DFT results

Mg8TeO32S7 in Cmm2, orthorhombic was studied in DFT-PBEsol, where its cell volume equals 1098 Å³, its number of formula units Z equals 2 and its volume per atom equals 11.44 Å³. Within DFT-PBEsol, Ga4YSr in F-43m, cubic is found to have a cell volume (Z = 4) of 486.2 Å³ and a volume per atom of 20.26 Å³. Within rev-vdW-DF2, PdO2 in P-3m1 is found to have a cell volume (3 atoms) of 34.24 Å³. AgLiCdSiSe3S in P1 was studied in DFT-HSE06, where its cell volume (Z = 1) equals 191.6 Å³ and its volume per atom equals 23.95 Å³. Within r²SCAN+D3(BJ), NbGaSe2Te2 in P-6m2, hexagonal is found to have a cell volume (Z = 1) of 143.7 Å³. Cu2Sr3O4Br2 in I4/mmm, tetragonal was studied in rev-vdW-DF2, where its cell volume equals 380.8 Å³, its number of formula units Z equals 2 and its volume per atom equals 17.31 Å³. SrB2C2 in I4/mcm, tetragonal was studied in DFT-r2SCAN, where its cell volume equals 237.0 Å³, its number of atoms in the cell equals 20 and its volume per atom equals 11.85 Å³. Within rigid-ion Morse (force field), GeSiO4 in I-4 (remark: doubtful) is found to have a cell volume of 226.3 Å³ and a number of atoms in the cell of 12. Pd3Pt4Si in I4/mmm, tetragonal was studied in SevenNet-0 (machine-learned potential), where its cell volume equals 241.9 Å³ and its number of formula units Z equals 2. OsCrNb4B4 in P4/m, tetragonal was studied in DFT-HSE06, where its cell volume equals 114.8 Å³, its number of formula units Z equals 1 and its volume per atom equals 11.48 Å³. NbCuCs2Te4 in Fddd, orthorhombic was studied in DFT-r2SCAN, where its cell volume equals 2607 Å³ and its number of formula units Z equals 8. Within DFT-HSE06, SnBaS3 in C2/m, monoclinic is found to have a cell volume (Z = 4) of 523.7 Å³. Co4SrRb3O8 in P-4, tetragonal was studied in r²SCAN+U, where its cell volume (16 atoms) equals 247.0 Å³ and its volume per atom equals 15.44 Å³. Within r²SCAN+rVV10, AlIn3N3Sb in P3m1, trigonal is found to have a cell volume of 143.9 Å³ and a number of formula units Z of 1. Within DFT-PBE, B19 AuTi is found to have a cell volume of 68.38 Å³ and a number of atoms in the cell of 4. AlUGe2 in P4/mmm, tetragonal was studied in DFT-r2SCAN, where its cell volume (Z = 1) equals 75.96 Å³.